{"formula": "GaCuRhCa2", "sg": "Imm2", "xc": "DFT-LDA", "volume of the unit cell (10 atoms) [Å³]": 192.4}
{"formula": "Al5Fe2Ge3", "sg": "P1", "xc": "r2SCAN meta-GGA", "cell volume (20 atoms) [Å³]": 307.2, "volume per atom [Å³]": 15.36}
{"formula": "Au2SiS3", "sg": "Cc", "xc": "r2SCAN meta-GGA", "unit cell volume [Å³]": 532.2, "number of formula units Z": 4, "volume per atom [Å³]": 22.18}
{"formula": "V2Hf2CN3", "sg": "Cmmm", "xc": "r2SCAN meta-GGA", "cell volume (16 atoms) [Å³]": 168.5}
{"formula": "InTlK4Cl6", "sg": "C2/m", "xc": "DFT (PBEsol)", "volume of the unit cell [Å³]": 737.9, "number of formula units Z": 2}
{"formula": "defect chalcopyrite zinc thiogallate", "xc": "rev-vdW-DF2", "unit-cell volume [Å³]": 292.5, "number of formula units Z": 2}
{"formula": "Co11Pb4Si", "sg": "Pm-3m", "xc": "DFT (PBEsol)", "unit cell volume (16 atoms) [Å³]": 213.0}
{"formula": "titanium phosphide", "sg": "Fm-3m", "xc": "WC", "cell volume V (Z = 4) [Å³]": 120.7, "volume per atom [Å³]": 15.08}
{"formula": "Pb2SSe", "sg": "R-3m", "xc": "SevenNet-0 (machine-learned potential)", "volume of the unit cell (hexagonal axes) [Å³]": 342.8, "number of atoms in the cell": 12}
{"formula": "SnGaV4C2", "sg": "P-6m2", "xc": "r²SCAN+SOC", "unit-cell volume [Å³]": 100.3, "number of formula units Z": 1}
{"formula": "Zn4AuY5", "sg": "P4/mmm", "xc": "r2SCAN meta-GGA", "cell volume V [Å³]": 227.1, "number of atoms in the cell": 10}
{"formula": "Ni4La3P4", "sg": "Immm", "xc": "r2SCAN meta-GGA", "volume of the conventional unit cell (22 atoms) [Å³]": 380.6, "volume per atom [Å³]": 17.30}